First-principles data

## Rb2KTiCl6 (Immm)
r2SCAN+U+rVV10 results
conduction-band effective mass along a: 2.4 m₀
b-axis electron effective mass: 3.9 m₀
electron effective mass m_e* along the c direction: 36 m₀

## dimorphite (As4S3), +1% equibiaxial strain in (001)
r2SCAN+D3(BJ) results
m_h* (harmonic average over directions): 2.434 m₀

## trigonal Ti3Co2Cu (P-3m1)
PET-OMat-S (machine-learned potential) results
volume per atom: 13.5 Å^3/atom

## tetragonal BaAl2S4 (I422), T/K = 300
r2SCAN+rVV10 results
frequency at which the normalised accumulated lattice thermal conductivity for 100 nm crystallites reaches 50%: 92 1/cm
frequency at which the normalised accumulated lattice thermal conductivity for 100 nm crystallites reaches 90%: 274 1/cm

## hexagonal Zr6InSn (P-6m2)
r²SCAN results
remark: metallic, and in good metals electrons carry most of the heat
bulk modulus divided by modulus of rigidity: 3.04
speed of sound (longitudinal): 4.53 km/s
shear-wave speed c_s: 2.17 km/s
mean sound speed: 2.44 km/s
Debye temperature: 258 K
minimal lattice thermal conductivity (k_min): 0.62 W m⁻¹ K⁻¹

## tetragonal Sr2Au4Sn3Sb (P-4m2)
r²SCAN results
DOS at the Fermi level (SOC included): 0.39 per eV per atom

## orthorhombic RuPt (Pmmn)
r²SCAN results
V_zz(Ru): 0.41 ×10²¹ V/m²
abs(C_Q) for Ru: 4.51 MHz

## hexagonal Fe3Ge(10-11) surface (P63/mmc)
r²SCAN results
E_surf: 1.87 J/m2